Computed values

Ba3SiO in Imma, electrons by r²SCAN+SOC (remark: The undoped crystal's own electrons and holes change the coefficient by 10 μV/K or more up to 10¹⁸ per cm³ at 300 K, up to 10¹⁹ at 600 K and up to 10²⁰ at 900 K, and the second set's often at heavier doping and lower temperature too. Those values hang on the gap, and on giving electrons and holes the same relaxation time. r2SCAN usually makes a gap too narrow. HSE06 gives these bands a gap of 0.34 eV) -> (S²σ/τ)_max at T = 300 K subject to abs(S) ≥ 100 μV/K 5.2 ×10¹⁰ W/(m K² s), (S²σ/τ)_max at T = 900 K subject to abs(S) ≥ 100 μV/K 33 ×10¹⁰ W/(m K² s)
orthorhombic Cd1 Cu2 S2 Sn1 Te2 in Fmm2, free holes by r²SCAN+SOC (remark: The undoped crystal's own electrons and holes change the coefficient by 10 μV/K or more up to 10¹⁹ per cm³ at 300 K, up to 10²⁰ at 600 K and up to 10²⁰ at 900 K, and the second set's often at heavier doping and lower temperature too. Those values, of which some even have their sign reversed, hang on the gap, and on giving electrons and holes the same relaxation time. r2SCAN usually makes a gap too narrow. HSE06 gives these bands a gap of 0.53 eV) -> (S²σ/τ)_max at T = 300 K subject to abs(S) ≥ 100 μV/K 6.7 ×10¹⁰ W/(m K² s)
tetragonal ordered In0.5Al0.5Te in I4/mcm, free carriers (electrons) by r²SCAN+SOC (remark: The undoped crystal's own electrons and holes change the coefficient by 10 μV/K or more up to 10¹⁹ per cm³ at 300 K, up to 10¹⁹ at 600 K and up to 10²⁰ at 900 K, and the second set's often at heavier doping and lower temperature too. Those values, of which some even have their sign reversed, hang on the gap, and on giving electrons and holes the same relaxation time. r2SCAN usually makes a gap too narrow. HSE06 gives these bands a gap of 0.18 eV) -> (S²σ/τ)_max at T = 300 K subject to abs(S) ≥ 100 μV/K 3.0 ×10¹⁰ W/(m K² s), (S²σ/τ)_max at T = 600 K subject to abs(S) ≥ 100 μV/K 12 ×10¹⁰ W/(m K² s)
rhombohedral Au1 O2 Y1 in R-3m, free carriers (electrons) by HSE06+SOC -> maximum PF/τ at 300 K 11 ×10¹⁰ W/(m K² s), maximum PF/τ at 600 K 29 ×10¹⁰ W/(m K² s), maximum PF/τ at 900 K 51 ×10¹⁰ W/(m K² s)
rhombohedral Al4 B6 O15 in R3, free holes by HSE06+SOC -> maximum PF/τ at 300 K 11 ×10¹⁰ W/(m K² s), maximum PF/τ at 600 K 16 ×10¹⁰ W/(m K² s), maximum PF/τ at 900 K 16 ×10¹⁰ W/(m K² s)
hexagonal Bi1 Ca1 Cu1 in P63/mmc, free carriers (electrons) by r²SCAN+SOC (remark: The undoped crystal's own electrons and holes change the coefficient by 10 μV/K or more up to 10²⁰ per cm³ at 300 K, up to 10²¹ at 600 K and up to 10²¹ at 900 K, and the second set's often at heavier doping and lower temperature too. Those values hang on the overlap, and on giving electrons and holes the same relaxation time. r2SCAN can close a real gap) -> maximum PF/τ at 300 K 13 ×10¹⁰ W/(m K² s), maximum PF/τ at 600 K 45 ×10¹⁰ W/(m K² s), maximum PF/τ at 900 K 79 ×10¹⁰ W/(m K² s)
alpha-gallium germanium telluride, free carriers (electrons) by HSE06+SOC -> maximum PF/τ at 300 K 16 ×10¹⁰ W/(m K² s), maximum PF/τ at 600 K 40 ×10¹⁰ W/(m K² s), maximum PF/τ at 900 K 64 ×10¹⁰ W/(m K² s)
tetragonal strontium yttrium tantalate in I4/m, free holes by r²SCAN+SOC -> maximum PF/τ at 300 K 42 ×10¹⁰ W/(m K² s), maximum PF/τ at 600 K 51 ×10¹⁰ W/(m K² s), maximum PF/τ at 900 K 57 ×10¹⁰ W/(m K² s)
rhombohedral Al2 Ca1 O7 Sb2 in R32, free carriers (electrons) by r²SCAN+SOC -> maximum PF/τ at 300 K 15 ×10¹⁰ W/(m K² s), maximum PF/τ at 600 K 29 ×10¹⁰ W/(m K² s), maximum PF/τ at 900 K 42 ×10¹⁰ W/(m K² s)
triclinic Bi3 Nb1 O7 in P-1, free holes by r²SCAN+SOC -> maximum PF/τ at 300 K 14 ×10¹⁰ W/(m K² s), maximum PF/τ at 600 K 23 ×10¹⁰ W/(m K² s), maximum PF/τ at 900 K 27 ×10¹⁰ W/(m K² s)
triclinic Cr1 O12 W3 in P1, free carriers (electrons) by HSE06+SOC -> maximum PF/τ at 300 K 17 ×10¹⁰ W/(m K² s), maximum PF/τ at 600 K 23 ×10¹⁰ W/(m K² s), maximum PF/τ at 900 K 22 ×10¹⁰ W/(m K² s)
orthorhombic O5 Y2 Zr1 in Pnma, free carriers (electrons) by HSE06+SOC -> maximum PF/τ at 300 K 3.6 ×10¹⁰ W/(m K² s), maximum PF/τ at 600 K 10 ×10¹⁰ W/(m K² s), maximum PF/τ at 900 K 19 ×10¹⁰ W/(m K² s)
tetragonal Bi1 Ca4 O1 Sb1 in I4mm, free holes by HSE06+SOC -> (S²σ/τ)_max at T = 300 K subject to abs(S) ≥ 100 μV/K 4.0 ×10¹⁰ W/(m K² s)
orthorhombic Bi1 Ga1 O4 Sr1 in Cmcm, free holes by r²SCAN+SOC -> maximum PF/τ at 300 K 39 ×10¹⁰ W/(m K² s), maximum PF/τ at 600 K 86 ×10¹⁰ W/(m K² s), maximum PF/τ at 900 K 110 ×10¹⁰ W/(m K² s)
antiperovskite Mg3BiN, free carriers (electrons) by r²SCAN+SOC (remark: The undoped crystal's own electrons and holes change the coefficient by 10 μV/K or more up to 10¹⁸ per cm³ at 900 K, and the second set's often at heavier doping and lower temperature too. Those values hang on the gap, and on giving electrons and holes the same relaxation time. r2SCAN usually makes a gap too narrow. HSE06 gives these bands a gap of 0.80 eV) -> (S²σ/τ)_max at T = 300 K subject to abs(S) ≥ 100 μV/K 6.0 ×10¹⁰ W/(m K² s), (S²σ/τ)_max at T = 600 K subject to abs(S) ≥ 100 μV/K 21 ×10¹⁰ W/(m K² s), (S²σ/τ)_max at T = 900 K subject to abs(S) ≥ 100 μV/K 56 ×10¹⁰ W/(m K² s)
tetragonal Cu1 In2 P1 S2 in I-4m2, free carriers (electrons) by HSE06+SOC -> maximum PF/τ at 300 K 1.4 ×10¹⁰ W/(m K² s), maximum PF/τ at 600 K 3.8 ×10¹⁰ W/(m K² s), maximum PF/τ at 900 K 6.8 ×10¹⁰ W/(m K² s)
Cu2MgSiSe3S in Cm, electrons by r²SCAN+SOC -> maximum PF/τ at 300 K 3.1 ×10¹⁰ W/(m K² s), maximum PF/τ at 600 K 13 ×10¹⁰ W/(m K² s), maximum PF/τ at 900 K 32 ×10¹⁰ W/(m K² s)
tetragonal ordered Sn0.8Ge0.2Se in I4, free holes by HSE06+SOC -> maximum PF/τ at 300 K 20 ×10¹⁰ W/(m K² s), maximum PF/τ at 600 K 61 ×10¹⁰ W/(m K² s), maximum PF/τ at 900 K 100 ×10¹⁰ W/(m K² s)
orthorhombic Au1 Ba1 Se2 Te1 Y1 in Cmcm, free holes by r²SCAN+SOC (remark: The undoped crystal's own electrons and holes change the coefficient by 10 μV/K or more up to 10¹⁸ per cm³ at 900 K, and the second set's often at heavier doping and lower temperature too. Those values hang on the gap, and on giving electrons and holes the same relaxation time. r2SCAN usually makes a gap too narrow. HSE06 gives these bands a gap of 1.43 eV) -> maximum PF/τ at 300 K 6.3 ×10¹⁰ W/(m K² s), maximum PF/τ at 600 K 13 ×10¹⁰ W/(m K² s), maximum PF/τ at 900 K 21 ×10¹⁰ W/(m K² s)
orthorhombic As2 Ba2 Zn1 in Ibam, free carriers (electrons) by r²SCAN+SOC (remark: The undoped crystal's own electrons and holes change the coefficient by 10 μV/K or more up to 10¹⁹ per cm³ at 900 K, and the second set's often at heavier doping and lower temperature too. Those values hang on the gap, and on giving electrons and holes the same relaxation time. r2SCAN usually makes a gap too narrow. HSE06 gives these bands a gap of 1.11 eV) -> (S²σ/τ)_max at T = 300 K subject to abs(S) ≥ 100 μV/K 4.5 ×10¹⁰ W/(m K² s)
cubic ordered InAs0.875P0.125 in F-43m, free holes by HSE06+SOC -> (S²σ/τ)_max at T = 300 K subject to abs(S) ≥ 100 μV/K 5.4 ×10¹⁰ W/(m K² s), (S²σ/τ)_max at T = 600 K subject to abs(S) ≥ 100 μV/K 24 ×10¹⁰ W/(m K² s)
trigonal Al3 Ca3 O14 Sb1 Si2 in P321, free holes by r²SCAN+SOC (remark: The holes are so heavy that they may hop rather than move in bands, which the calculation assumes) -> maximum PF/τ at 300 K 9.2 ×10¹⁰ W/(m K² s), maximum PF/τ at 600 K 13 ×10¹⁰ W/(m K² s), maximum PF/τ at 900 K 13 ×10¹⁰ W/(m K² s)
inverse spinel magnesium gallate in Imma, free holes by r²SCAN+SOC -> maximum PF/τ at 300 K 17 ×10¹⁰ W/(m K² s), maximum PF/τ at 600 K 41 ×10¹⁰ W/(m K² s), maximum PF/τ at 900 K 55 ×10¹⁰ W/(m K² s)
triclinic Li4 O5 W1 in P-1, free holes by r²SCAN+SOC -> maximum PF/τ at 300 K 19 ×10¹⁰ W/(m K² s), maximum PF/τ at 600 K 21 ×10¹⁰ W/(m K² s), maximum PF/τ at 900 K 21 ×10¹⁰ W/(m K² s)